Calculated properties

At the r²SCAN level, PbW12V (I4/mmm) shows a unit cell volume (56 atoms) of 933.0 Å³.
According to r²SCAN, Pt7Ni3 (P4/mmm) has a unit cell volume (20 atoms) of 281.0 Å³.
At the LDA+U level, Cu2ZnSnS4 (I-42m) shows a unit cell volume (Z = 2) of 304.6 Å³ and a volume per atom of 19.04 Å³.
At the PBE0 level, B2 IrSc shows a unit cell volume of 32.92 Å³ and a number of atoms in the cell of 2.
At the PET-OMat-S (machine-learned potential) level, AlIn5P6 (Pm) shows a unit cell volume of 304.7 Å³ and a number of formula units Z of 1.
At the r2SCAN+U level, Ga6Ni17O26 (P1) shows a unit cell volume (Z = 1) of 468.9 Å³.
At the MACE-MPA-0 (machine-learned potential) level, Zr2ScKO6 (P4/mmm) shows a unit cell volume (10 atoms) of 141.0 Å³ and a volume per atom of 14.10 Å³.
According to PBEsol, MgCdZn4S2Se4 (P1) has a unit cell volume of 272.2 Å³ and a number of atoms in the cell of 12.